Calculated properties

With DFT (r2SCAN), we obtain for tetragonal LiAuGa2S4 (I-4) a theoretical Eg of 1.84 eV.
With hybrid DFT (HSE06), we obtain for monoclinic KCuScS3 (P21/m) a theoretical Eg of 0.00 eV.
Calculations on monoclinic La4Zn2N (C2/m) with DFT (r2SCAN) yield a theoretical Eg of 0.00 eV.
With r2SCAN+U, we obtain for orthorhombic ScIrMo4O12 (Cmm2) a theoretical Eg of 0.00 eV.
Calculations on tetragonal TaSiTe (P4/nmm) with hybrid DFT (HSE06) yield a theoretical Eg of 0.00 eV.
With hybrid DFT (HSE06), we obtain for monoclinic BaSr3Mg2As4 (Cm) (+1.5% uniaxial strain along [001]) a theoretical Eg of 1.64 eV.
With LAK, we obtain for tetragonal ZrAgSi2 (P4/nmm) a theoretical Eg of 0.00 eV.
Calculations on tetragonal Ru5Ni (P4/mmm) (on the lattice of Fe5Ni) with hybrid DFT (HSE06) yield a theoretical Eg of 0.00 eV.
Calculations on cubic Ni3PtO (Pm-3m) with hybrid DFT (HSE06) yield a theoretical Eg of 0.00 eV.
Calculations on trigonal Bi2Se (P-3m1) (+0.75% shear strain between [11-20] and [1-100]) with vdW-DF3-opt1 yield a theoretical Eg of 0.00 eV.
Calculations on cubic Mg32SiC15 (Im-3m) with r2SCANh yield a theoretical Eg of 1.28 eV.
Calculations on rhombohedral SiO2 (silicon(IV) oxide) (R32) (at 10 GPa) with hybrid DFT (HSE06) yield a theoretical Eg of 7.41 eV. In the lab, SiO2 (phase not stated) at ambient pressure shows a band gap of 9.2 eV.